Tm2GeI2 [R-3m, no. 166] was studied in r2SCAN+rVV10, where its EFG V_zz (Ge) equals 0.27 ×10²¹ V/m², its quadrupole asymmetry parameter for germanium equals 0.00, its unsigned quadrupole coupling constant (QCC) of Ge equals 1.27 MHz, its highest ν_NQR(Ge) equals 0.212 MHz, its EFG V_zz (I) equals 0.86 ×10²¹ V/m² and its quadrupole asymmetry parameter for iodine equals 0.00.
Within r2SCAN+U, FePtPaO6 [P-31c, no. 163] is found to have an EFG V_zz (Fe) of 0.57 ×10²¹ V/m², a quadrupole asymmetry parameter for iron of 0.00, an EFG V_zz (O) of 13.0 ×10²¹ V/m², a quadrupole asymmetry parameter for oxygen of 0.42, an unsigned quadrupole coupling constant (QCC) of O of 8.05 MHz and a highest ν_NQR(O) of 2.34 MHz.
tantalum nitride [I41md, no. 109] was studied in DFT (r2SCAN), where its EFG V_zz (Ta) equals -10.4 ×10²¹ V/m², its quadrupole asymmetry parameter for tantalum equals 0.74, its unsigned quadrupole coupling constant (QCC) of Ta equals 797 MHz, its highest ν_NQR(Ta) equals 161 MHz, its EFG V_zz (N) equals -1.28 ×10²¹ V/m² and its quadrupole asymmetry parameter for nitrogen equals 0.81.
Within r2SCAN+rVV10, C6H16N2O6P2Pb [C2/c, no. 15] is found to have an EFG V_zz (P) of 3.37 ×10²¹ V/m² and a quadrupole asymmetry parameter for phosphorus of 0.61.
C18H14O2S2 [P-1, no. 2] was studied in r2SCAN+rVV10, where its EFG V_zz (O) equals -17.0 ×10²¹ V/m², its quadrupole asymmetry parameter for oxygen equals 0.20, its unsigned quadrupole coupling constant (QCC) of O equals 10.5 MHz, its highest ν_NQR(O) equals 3.13 MHz, its EFG V_zz (S) equals 16.1 ×10²¹ V/m² and its quadrupole asymmetry parameter for sulfur equals 0.67.
Sr2P2Se6 [P21/c] was studied in r2SCAN+rVV10, where its EFG V_zz (Sr) equals -1.74 ×10²¹ V/m², its quadrupole asymmetry parameter for strontium equals 0.45, its unsigned quadrupole coupling constant (QCC) of Sr equals 12.8 MHz, its highest ν_NQR(Sr) equals 2.10 MHz, its EFG V_zz (P) equals 0.38 ×10²¹ V/m² and its quadrupole asymmetry parameter for phosphorus equals 0.89.
Within r2SCAN+U, KNiAsO4·H2O [Pmn21, no. 31] is found to have an EFG V_zz (As) of -5.69 ×10²¹ V/m², a quadrupole asymmetry parameter for arsenic of 0.86, an unsigned quadrupole coupling constant (QCC) of As of 42.8 MHz and a highest ν_NQR(As) of 23.9 MHz.
Within r2SCAN+rVV10, LaHfBi3 [Pbcm, no. 57] is found to have an EFG V_zz (La) of -5.00 ×10²¹ V/m², a quadrupole asymmetry parameter for lanthanum of 0.41, an unsigned quadrupole coupling constant (QCC) of La of 24.9 MHz, a highest ν_NQR(La) of 5.24 MHz, an EFG V_zz (Hf) of -18.8 ×10²¹ V/m² and a quadrupole asymmetry parameter for hafnium of 0.22.